Cs2HgPo2 [C2/m]
functional: B1WC
calculated lowest direct band-gap energy E_dir: 1.888 eV

MgIn2Bi2 [Cm]
functional: r2SCAN+rVV10
ρ × λ (worst axis): 66.6 ×10⁻¹⁶ Ω m²

VOs [Pm-3m]
functional: r2SCAN
maximum local magnetic moment: 0.82 μ_B
J_s: 0.31 T
absolute value of the spin polarization at E_F: 65 %
energy of the lowest non-ferromagnetic order relative to the ferromagnetic state: 41 meV per magnetic atom

ZnSO4 (zinc(II) sulfate) [Cmcm], (110) slab, top layer O, then S and 2 O, from the bulk band edges
functional: r2SCAN
surface electron affinity (EA): 5.7 eV

Ba2PdCu [P2_1/m]
functional: r2SCAN
electric field gradient V_zz at Pd: 6.36 ×10²¹ V/m²
Pd quadrupolar asymmetry parameter η_Q: 0.56
Pd NQCC (absolute value): 102 MHz
highest ν_NQR(Pd): 28.9 MHz
electric field gradient V_zz at Cu: 4.82 ×10²¹ V/m²
Cu quadrupolar asymmetry parameter η_Q: 0.70

C12H8CuN4O2 [P2_1]
functional: r2SCAN+rVV10
modulus of elasticity in shear: 7.7 GPa
Young's modulus (Y): 20.2 GPa
Poisson's ratio: 0.32
mass density: 1.77 g/cm³
K: 13.7 GPa
universal elastic anisotropy index: 4.5

Sr3AlAs3 [Cmce], As on Al's site
functional: r2SCAN+rVV10 with HSE06 band edges
emission bandwidth at 300 K for electron capture by a center of charge +1: 0.30 eV

Cs2NaGdI6 [Fm-3m]
functional: r2SCAN+rVV10
calculated VBM–CBM gap: 2.6 eV

3R-MoSe2 [R3m], -1.6% uniaxial strain along [0001]
functional: r2SCAN+D3(BJ)
calculated lowest direct band-gap energy E_dir: 1.547 eV
expt.: unstrained MoSe2 (P63/mmc): smallest direct gap 1.55 eV (single crystal, 300 K, A exciton transition energy, exciton binding not added, piezoreflectance)

Sr2LuSbO6 [C2/m]
functional: r2SCAN
convex hull distance ΔE_hull: 0.0 meV/atom
E_coh per atom: 5.70 eV atom⁻¹
mass density: 6.86 g/cm³
spin-orbit-corrected formation energy per atom: -2.942 eV atom⁻¹
expt.: Sr2LuSbO6 (cubic, Fm-3m): density 6.9 g/cm³

Bi6GeSe10 [R-3m]
functional: HSE06 + SOC
Seebeck coefficient α at 300 K without doping: -114 μV/K
Seebeck coefficient α at 600 K without doping: -96 μV/K

Hg3ZnS4 [P-43m], S on Hg's site
functional: r2SCAN+rVV10 with HSE06 band edges
(2+/1+) double donor level above the valence band: 0.16 eV
(2+/1+) double donor level below the conduction band: 0.88 eV
(1+/0) donor level above the valence band: 0.55 eV
donor ionization energy (1+/0): 0.50 eV

Zn4S3Se [I4/mmm]
functional: HSE06
remark: doubtful
calculated lowest direct band-gap energy E_dir: 1.002 eV

Y2VAsO8 [I-4m2]
functional: PBEsol
incompressibility: 137 GPa

TcP3 [Pnma]
functional: HSE06 + SOC
undoped Seebeck coefficient α at 600 K (scattering rate ∝ DOS): -277 μV/K
undoped Seebeck coefficient α at 900 K (scattering rate ∝ DOS): -122 μV/K

BaAu6Si [R-3m]
functional: r2SCAN
second-order elastic constant C11: 145 GPa
second-order elastic constant C12: 85.8 GPa
second-order elastic constant C13: 67.9 GPa
second-order elastic constant C33: 108 GPa
second-order elastic constant C44: 7.9 GPa
second-order elastic constant C14: 1.3 GPa